With LDA, we obtain for Zr5Ga (space group P4/mmm) a unit cell volume of 122.7 Å³, a number of formula units Z of 1 and a volume per atom of 20.45 Å³.
With r²SCAN, we obtain for Al2AsP (space group P-4m2) a unit cell volume (4 atoms) of 86.72 Å³ and a volume per atom of 21.68 Å³.
Calculations on Gd₂O₂Te (space group #139) with r²SCAN yield a unit cell volume (Z = 2) of 198.1 Å³.
With HSEsol, we obtain for Pb7ZnGa16Te16Se16 (space group P1) a unit cell volume of 1606 Å³ and a number of formula units Z of 1.
Calculations on Cu4Cd2SnSiS2Se6 (space group Cm) with SevenNet-l3i5 (machine-learned potential) yield a unit cell volume of 746.0 Å³, a number of formula units Z of 2 and a volume per atom of 23.31 Å³.
Calculations on ordered Cd₀.₅Zn₀.₅Se (space group #115) with WC yield a unit cell volume (4 atoms) of 100.2 Å³.
Calculations on CdGa₂Se₄ (space group #227) with GGA-PBE yield a unit cell volume (Z = 8) of 1366 Å³.
With r²SCAN, we obtain for BiNi₃Sn₂ (space group #63) a unit cell volume (24 atoms) of 424.4 Å³.
Calculations on Ge7C (space group P-43m) with LDA yield a unit cell volume of 150.8 Å³, a number of formula units Z of 1 and a volume per atom of 18.86 Å³.
With GGA-PBE, we obtain for Pd2CuSn (space group P3m1) a unit cell volume (4 atoms) of 68.11 Å³.
Calculations on MoO₁₂W₃ (space group #107) with RPBE yield a unit cell volume of 481.3 Å³, a number of formula units Z of 2 and a volume per atom of 15.04 Å³.
Calculations on Ta (space group #225) with r²SCAN yield a unit cell volume (4 atoms) of 74.53 Å³.
With SCAN, we obtain for PbSi (space group #221) a unit cell volume (2 atoms) of 46.44 Å³.
With r²SCAN, we obtain for BrIrSe (space group #186) a unit cell volume of 145.3 Å³ and a number of formula units Z of 2.
Calculations on Ca₃O₄Pd (space group #64) with r2SCAN+rVV10 yield a unit cell volume (Z = 4) of 417.3 Å³.
Calculations on Sr8MgFe4WO20 (space group P4/n) with r2SCAN+U yield a unit cell volume of 845.9 Å³ and a number of formula units Z of 2.
Calculations on Sb₂SrZn (space group #139) with r2SCAN+rVV10 yield a unit cell volume (Z = 4) of 438.9 Å³ and a volume per atom of 27.43 Å³.
With GGA-PBEsol, we obtain for Cd2Zn2S3Se (space group P3m1) a unit cell volume of 182.0 Å³, a number of formula units Z of 1 and a volume per atom of 22.76 Å³.
Calculations on CsLiPm₂S₄ (space group #63) with r2SCAN+rVV10 yield a unit cell volume of 833.9 Å³ and a number of formula units Z of 4.
With LDA, we obtain for Be₂SeTe₄Zn₃ (space group #44) a unit cell volume of 475.0 Å³ and a number of atoms in the cell of 20.
Calculations on CoGe₄Ir (space group #123) with GGA-PBEsol yield a unit cell volume (6 atoms) of 95.03 Å³.
Calculations on ScTi2W2MoC6 (space group P63/mmc) with r²SCAN yield a unit cell volume (24 atoms) of 249.8 Å³.
Calculations on fcc Ar (space group #225) with r2SCAN+D3(BJ) yield a unit cell volume of 148.6 Å³ and a number of atoms in the cell of 4.
Calculations on Pb₂STe (space group #12) with GGA-PBEsol yield a unit cell volume of 704.5 Å³, a number of formula units Z of 6 and a volume per atom of 29.35 Å³.